First-principles data

Calculations on Ge on Al's site next to Mg on Al's site in alpha-Al2O3 in R-3c with r²SCAN yield a metastable charge-state transition level (0/-) referenced to the VBM of 5.64 eV and a metastable charge-state transition level (-/2-) referenced to the VBM of 4.96 eV.

Calculations on beta-aluminium titanate with r2SCANh yield a magnetic moment of 0.0 Bohr magnetons per atom.

Calculations on tetragonal Ga5RuLa in P4/mmm, tetragonal with r²SCAN yield a zz component of the La electric-field-gradient tensor in its principal axis system of -2.32 ×10²¹ V/m², an electric field gradient asymmetry η at the lanthanum nucleus of 0.00, a La quadrupolar coupling magnitude of 11.6 MHz, a La NQR frequency ν_NQR (highest line) of 2.48 MHz, a zz component of the Ru electric-field-gradient tensor in its principal axis system of -0.53 ×10²¹ V/m² and an electric field gradient asymmetry η at the ruthenium nucleus of 0.00.

Calculations on GeTe in R-3m with r2SCAN+rVV10 yield an Im ε_inter at ħω = 0.5 eV of 0.45, an Im ε_inter at ħω = 0.75 eV of 5.4, an Im ε_inter at ħω = 1 eV of 10, an Im ε_inter at ħω = 1.25 eV of 12, an Im ε_inter at ħω = 1.5 eV of 13 and an Im ε_inter at ħω = 2 eV of 16.

With r2SCAN+rVV10, we obtain for triclinic C14H18O6 in P-1, triclinic a B/G of 2.25, a speed of longitudinal sound waves of 4.58 km s⁻¹, a shear sound velocity of 2.42 km s⁻¹, a mean acoustic wave velocity of 2.71 km s⁻¹, a T_Debye of 400 K and a minimum lattice thermal conductivity of 1.3 W/(m·K).

With r²SCAN, we obtain for tetragonal RhCoCaB2 in I-4m2, tetragonal a position of the reflectivity dip of 420 nm and a reflectance at the dip of 32 %.

Calculations on cubic Pa3ThK4O12 in Im-3m, cubic with r²SCAN yield a calculated E_gap of 0.0 eV.

Calculations on monoclinic ordered NiGe0.75Si0.25 in Pm, monoclinic with r²SCAN yield a C46 of 1.7 GPa.

With r²SCAN, we obtain for CsCuSc2S4 in Cmcm an effective hole mass parallel to a of 1.0 m_e, a hole effective mass along the c axis of 2.4 m_e and an effective mass of holes in the b direction of 3.1 m_e.

With r2SCAN+rVV10 with HSE06 band edges, we obtain for the arsenic vacancy in orthorhombic Mg5Rb2As4 in Cmcm, orthorhombic (site 8f at 0 0.27 0.1, in the growth that favours it most) a defect formation energy at mid-gap of 1.37 eV.

With HSE06, we obtain for triclinic CuS2O7 in P-1, triclinic a largest local spin magnetic moment μ_spin of 0.815 μ_B.

Calculations on orthorhombic ZnPt2Pd in Cmmm, orthorhombic with r²SCAN yield a calculated E_gap of 0.0 eV.

Calculations on monoclinic Co2Zn5O8 in Cm, monoclinic with r2SCAN+U yield a calculated E_gap of 0.7 eV.

Calculations on monoclinic NpBa2Na3O6 in C2/m, monoclinic with r2SCAN+U yield a ⟨q_Bader⟩(Na) of 0.87 e, a ⟨q_Bader⟩(Ba) of 1.51 e, a ⟨q_Bader⟩(Np) of 2.57 e and a ⟨q_Bader⟩(O) of -1.37 e.

Calculations on selenium at the iodine position (next to 1 Li and 2 Sc) in monoclinic ScLiI4 in C2/m, monoclinic (1 in 24) with r2SCAN+D3(BJ) yield an energy of substitution of 1.7 eV.

With r²SCAN, we obtain for tetragonal Au2RuSc3 in P4/mmm, tetragonal a ⟨q_Bader⟩(Sc) of 1.59 e, a ⟨q_Bader⟩(Ru) of -1.71 e and a ⟨q_Bader⟩(Au) of -1.53 e.

Calculations on tetragonal Pd4MgLa2Sb3 in P-4m2, tetragonal with r²SCAN yield an absorption cross section per unit volume of a small sphere in water from 400 to 700 nm of 19 μm²/μm³ and an absorption cross section per unit volume of a small sphere in water from 700 to 1350 nm of 8.5 μm²/μm³.

With B3LYP, we obtain for FrCsPb2F6 in Fm-3m a lowest optical phonon frequency at Γ (imaginary shown as negative) of -54.64 cm-1.

With HSE06, we obtain for trigonal Ir2CoSi2 in P-3m1, trigonal a cell volume per atom of 13 Å³ per atom.

With r2SCAN with HSE06 band edges, we obtain for erbium at the gallium position in monoclinic ordered Ga0.125Al0.875N in Cm, monoclinic an E_ZPL (electron capture, initial charge +1) of 4.81 eV, a reorganisation energy λ for electron capture by a centre of charge +1 of 0.62 eV, a mean phonon energy of the q → q − 1 electron-capture transition with q = +1 of 70 meV, a Huang–Rhys factor (lower bound) for electron capture in the +1 charge state of 8.9, a classical barrier for nonradiative electron capture in the +1 charge state of 7.04 eV and a photoluminescence peak energy for radiative recombination of a conduction-band electron with the defect in charge state +1 of 4.19 eV.

With r²SCAN, we obtain for orthorhombic MnMoTa in Imma, orthorhombic a calculated E_gap of 0.0 eV.

Calculations on tetragonal SnIrBa2N in P4/mmm, tetragonal with r2SCAN+rVV10 yield a density of states at the Fermi energy including spin-orbit interaction of 0.66 per eV per atom.

Calculations on trigonal In2ZnPt2 in P-3m1, trigonal with r²SCAN yield a zz component of the Zn electric-field-gradient tensor in its principal axis system of 7.11 ×10²¹ V/m², an electric field gradient asymmetry η at the zinc nucleus of 0.00, a Zn quadrupolar coupling magnitude of 21.0 MHz, a Zn NQR frequency ν_NQR (highest line) of 6.29 MHz, a zz component of the In electric-field-gradient tensor in its principal axis system of -10.6 ×10²¹ V/m² and an electric field gradient asymmetry η at the indium nucleus of 0.00.

With r2SCAN+SOC, we obtain for orthorhombic C3F4 in Pbcn, orthorhombic a hole-band spin splitting of 0.00 meV, a valence-band spin-splitting strength α_v of 0.00 eV Å, a SOC-induced conduction-band spin splitting of 0.00 meV and a spin-splitting coefficient α for conduction electrons of 0.00 eV Å.

With HSE06, we obtain for C16H13ClINO in P-1 a calculated minimum direct energy gap of 3.74 eV, a calculated band-gap energy (incl. SOC) of 3.66 eV and a calculated lowest direct energy gap with spin–orbit effects of 3.73 eV.

With HSE06+SOC, we obtain for conduction-band electrons in orthorhombic KY(BH4)4 (potassium yttrium borohydride) in Cmcm, orthorhombic a thermopower S with 1e+18 carriers/cm³ at room temperature of -573 uV/K, a thermopower S with 1e+19 carriers/cm³ at room temperature of -377 uV/K, a thermopower S with 1e+20 carriers/cm³ at room temperature of -193 uV/K and a thermopower S with 1e+21 carriers/cm³ at room temperature of -59 uV/K.

Calculations on monoclinic ZrCu2TeSeS in C2/m, monoclinic (at 300 K) with r²SCAN yield a frequency ω at which the normalized cumulative κ_L reaches 50% of 31 cm-1 and a frequency ω at which the normalized cumulative κ_L reaches 90% of 73 cm-1.

With GW (G₀W₀@HSE06), we obtain for monoclinic ZnCd3Mg2O6 in C2/m, monoclinic (start: HSE06) a calculated E_gap of 3.0 eV.

With r2SCAN+rVV10, we obtain for monoclinic Y4SbAs2Se in P2/m, monoclinic a zz component of the Sb electric-field-gradient tensor in its principal axis system of 1.17 ×10²¹ V/m², an electric field gradient asymmetry η at the antimony nucleus of 0.08, a Sb quadrupolar coupling magnitude of 15.3 MHz, a Sb NQR frequency ν_NQR (highest line) of 4.59 MHz, a zz component of the Se electric-field-gradient tensor in its principal axis system of -2.17 ×10²¹ V/m² and an electric field gradient asymmetry η at the selenium nucleus of 0.23.

Calculations on trigonal Al3RhIrMo3 in P3m1, trigonal with sX-LDA (remark: doubtful: the average over energy may be far from the value at the Fermi level itself, and can even change the other way) yield a D(E) averaged from about 0.2 eV below to about 0.2 eV above E_F of 0.459 states/eV per atom.

Calculations on triclinic Rb8CmO6 in P-1, triclinic with r2SCAN+rVV10 yield a size of the spin moment μ_S per curium atom with spin-orbit interaction included of 5.46 μ_B and a total m_s (with SOC) of 5.87 μB per formula unit.

Calculations on P on Si's site in 27R-SiC in R3m (site 3a at 0 0 0.3, in the growth that favours it most) with r2SCAN with HSE06 band edges yield a charge-state +1 formation energy (E_F at the VB maximum) of -1.38 eV and a charge-state 0 formation energy (E_F at the VB maximum) of 1.48 eV.